r²SCAN gives Y3Co6Al2 [Im-3m] a conventional cell volume of 707.5 Å³ and a number of formula units Z of 4.

TM predicts that In$_{4}$GaP$_{2}$Sb$_{3}$ [R3m, No. 160] (remark: doubtful: the cell isn't fully relaxed) has a conventional cell volume (hexagonal axes) of 882.5 Å³ and a number of atoms in the cell of 30.

GGA-PBEsol gives CGe4Si7 [Cm] a conventional cell volume of 453.7 Å³ and a number of formula units Z of 2.

r²SCAN gives CdZn2STe2 [I-4m2] a conventional cell volume (12 atoms) of 327.5 Å³.

r²SCAN gives Gd$_{3}$Co$_{2}$Ge$_{7}$ [Cmmm, No. 65] a conventional cell volume of 440.4 Å³ and a number of formula units Z of 2.

HSE gives TiSi$_{3}$C$_{4}$ [P3m1, No. 156] a conventional cell volume (8 atoms) of 83.76 Å³.

PET-MAD-S 1.6+D3(BJ) (machine-learned potential) predicts that BiSbS$_{3}$ [Pnma, No. 62] has a conventional cell volume (20 atoms) of 493.2 Å³.

rVV10 gives GeSc$_{2}$Se$_{2}$Te$_{2}$ [R$\bar{3}$m, No. 166] a conventional cell volume (hexagonal axes, 21 atoms) of 595.2 Å³ and a volume per atom of 28.34 Å³.

r2SCAN+rVV10 predicts that CaAg$_{2}$BiSb [P4/nmm, No. 129] has a conventional cell volume of 259.4 Å³ and a number of atoms in the cell of 10.

r²SCAN predicts that Ba$_{2}$HfOS$_{3}$ [Immm, No. 71] has a conventional cell volume (Z = 2) of 339.5 Å³.

r2SCAN+rVV10 predicts that Ni$_{4}$HgSb$_{12}$ [Im$\bar{3}$, No. 204] has a conventional cell volume (34 atoms) of 777.9 Å³ and a volume per atom of 22.88 Å³.

GGA-PBE gives AlGa$_{2}$N$_{3}$ [P$\bar{3}$m1, No. 164] a conventional cell volume of 55.85 Å³, a number of formula units Z of 1 and a volume per atom of 9.309 Å³.

r2SCAN0 predicts that tetragonal CsAuBr3 perovskite [I4/mmm] has a conventional cell volume of 710.0 Å³, a number of formula units Z of 4 and a volume per atom of 35.50 Å³.

r²SCAN predicts that KSrZr$_{2}$O$_{6}$ [P4/mmm, No. 123] has a conventional cell volume (10 atoms) of 144.4 Å³.

GGA-PBEsol gives Mn$_{2}$Ni$_{3}$Cu$_{3}$ [R32, No. 155] a conventional cell volume (hexagonal axes) of 277.7 Å³ and a number of formula units Z of 3.

HSE06+D3 gives C6H12P2O8 [P-1] a conventional cell volume of 296.3 Å³ and a number of atoms in the cell of 28.

HSE12s+SOC predicts that Ca$_{2}$PdPtAu$_{2}$Al$_{4}$ [Amm2, No. 38] has a conventional cell volume (Z = 2) of 392.8 Å³.

rev-vdW-DF2 gives BaAg$_{2}$Pb$_{2}$ [I4/mmm, No. 139] a conventional cell volume of 303.7 Å³ and a number of formula units Z of 2.

GFN1-xTB (tight binding) predicts that AlB$_{3}$N$_{2}$P$_{2}$ [Pmm2, No. 25] has a conventional cell volume (Z = 1) of 98.80 Å³.

vdW-DF2 predicts that CaScZn$_{4}$ [Pmmm, No. 47] has a conventional cell volume (6 atoms) of 123.6 Å³.

GGA-PBEsol gives CoAg$_{2}$Cu$_{2}$ [I4/mmm, No. 139] a conventional cell volume (10 atoms) of 133.0 Å³.

GGA-PBEsol predicts that ZnCdS2 [P-4m2] has a conventional cell volume of 87.24 Å³ and a number of formula units Z of 1.

r²SCAN gives Nd$_{2}$PtAl$_{3}$ [R$\bar{3}$m, No. 166] a conventional cell volume (hexagonal axes) of 367.2 Å³, a number of formula units Z of 3 and a volume per atom of 20.40 Å³.

GGA-PBEsol predicts that AlB2-type HfB$_{2}$ has a conventional cell volume of 29.19 Å³ and a number of formula units Z of 1.

r²SCAN gives Ti2B3 [Cmcm] a conventional cell volume (Z = 4) of 186.4 Å³ and a volume per atom of 9.320 Å³.

GGA-PBEsol gives Cs$_{2}$PdBr$_{4}$ [I4/mmm, No. 139] a conventional cell volume (Z = 2) of 574.7 Å³.

GGA-PBEsol gives ZnAu$_{2}$Sb$_{2}$ [I4/mmm, No. 139] a conventional cell volume of 221.0 Å³ and a number of atoms in the cell of 10.

r2SCAN+rVV10 gives MnMo2S4 [C2/m] a conventional cell volume of 236.0 Å³ and a number of atoms in the cell of 14.

r²SCAN gives ZrTi$_{2}$Ni [Cmcm, No. 63] a conventional cell volume (16 atoms) of 270.9 Å³ and a volume per atom of 16.93 Å³.

HSE predicts that MoTiCN [P2/m] has a conventional cell volume (Z = 2) of 77.96 Å³.

r²SCAN predicts that BaAg2SnS4 [I222] has a conventional cell volume (16 atoms) of 406.5 Å³.

PET-MAD-S 1.6 (machine-learned potential) predicts that Pb3HgS2Se2 [R3m] has a conventional cell volume (hexagonal axes, 24 atoms) of 639.7 Å³.